First-principles data

SevenNet-0 (machine-learned potential) run on Ti3WC4 [#166] finished: volume of the conventional unit cell (hexagonal axes, Z = 3) = 246.1 Å³, volume per atom = 10.26 Å³